[r2SCAN] hexagonal Sb₃Ti₅ (space group No. 193): magnon bandwidth = 194 meV
[r2SCAN] tetragonal GaScY₂ (space group No. 123): magnon bandwidth = 453 meV